[DFT (r2SCAN)] CdGeN2 (R-3m): cell volume V (hexagonal axes) = 195.4 Å³, number of formula units Z = 3, volume per atom = 16.29 Å³
[DFT (r2SCAN)] triclinic BC16Ga15TiV47 (#1): volume of the conventional unit cell = 952.0 Å³, number of formula units Z = 1
[DFT (PBEsol)] Al2S3 (C2/m): unit-cell volume (20 atoms) = 372.0 Å³
[DFT (r2SCAN)] B2 AuCd (Pm-3m): cell volume V = 37.66 Å³, number of atoms in the cell = 2, volume per atom = 18.83 Å³
[DFT (r2SCAN)] tetragonal Ge2PaSi (#123): cell volume (Z = 1) = 74.52 Å³
[DFT (r2SCAN)] tetragonal Fe5Ni2 (#139): volume of the conventional unit cell = 161.3 Å³, number of formula units Z = 2, volume per atom = 11.52 Å³
[DFT (PBEsol)] tetragonal La2PoTe (#123): unit-cell volume = 135.3 Å³, number of atoms in the cell = 4
[DFT (PBEsol)] cubic CoCu3 (#221): volume of the conventional unit cell (4 atoms) = 44.81 Å³